{"formula": "tetragonal Ni6 Pb1 Ti1", "sg": "P4/mmm, tetragonal", "xc": "r²SCAN+rVV10", "cell volume V (Z = 1) [Å³]": 97.73}
{"formula": "hexagonal Co2 Ge1 Pt2 Ti1", "sg": "P-6m2, hexagonal", "xc": "PBEsol", "unit cell volume [Å³]": 82.07, "number of atoms in the cell": 6}
{"formula": "rhombohedral Hf1 Si4 Ta2 Ti1", "sg": "R3m, rhombohedral", "xc": "r2SCAN", "volume of the unit cell (hexagonal axes, 24 atoms) [Å³]": 415.8}
{"formula": "rhombohedral Ba2 Cu1 Nb1 O6", "sg": "R-3m, rhombohedral", "xc": "r2SCAN", "conventional cell volume (hexagonal axes) [Å³]": 826.8, "number of formula units Z": 6}
{"formula": "matlockite-type SrBrF", "sg": "P4/nmm", "xc": "HSE06", "conventional cell volume [Å³]": 133.1, "number of formula units Z": 2, "volume per atom [Å³]": 22.19}
{"formula": "monoclinic S1 Se1 Ta8", "sg": "C2/m, monoclinic", "xc": "r2SCAN", "conventional cell volume [Å³]": 731.2, "number of formula units Z": 4}
{"formula": "cubic Fr2 I6 K1 La1", "sg": "Fm-3m, cubic", "xc": "SCAN+rVV10", "conventional cell volume [Å³]": 2101, "number of atoms in the cell": 40}
{"formula": "triclinic Al1 K6 O3", "sg": "P-1, triclinic", "xc": "PBEsol", "unit cell volume [Å³]": 757.2, "number of formula units Z": 2}
{"formula": "tetragonal As1 Au1 Sr1", "sg": "I41md, tetragonal", "xc": "PBEsol", "volume of the unit cell [Å³]": 292.9, "number of atoms in the cell": 12, "volume per atom [Å³]": 24.41}
{"formula": "monoclinic Hf2 N2 Po1", "sg": "C2/c, monoclinic", "xc": "r2SCAN", "cell volume (20 atoms) [Å³]": 383.6, "volume per atom [Å³]": 19.18}
{"formula": "rhombohedral Ba2 Bi1 O6 Y1", "sg": "R-3, rhombohedral", "xc": "r2SCAN", "conventional cell volume (hexagonal axes, 30 atoms) [Å³]": 476.1}
{"formula": "cubic P1 Rh1 Se1", "sg": "P213, cubic", "xc": "PET-OMAD-S (machine-learned potential)", "unit cell volume [Å³]": 192.5, "number of atoms in the cell": 12}
{"formula": "Y4Mg6Si3Ge", "sg": "P1", "xc": "SevenNet-l3i5 (machine-learned potential)", "unit-cell volume [Å³]": 311.4, "number of formula units Z": 1}
{"formula": "cubic Al3 Fe5", "sg": "Im-3m, cubic", "xc": "PBEsol", "volume of the conventional unit cell (16 atoms) [Å³]": 178.6}
{"formula": "B1 zinc oxide", "xc": "r2SCAN", "unit cell volume (8 atoms) [Å³]": 78.18}
{"formula": "cuprite cuprous oxide", "xc": "r²SCAN+rVV10", "conventional cell volume (6 atoms) [Å³]": 75.66}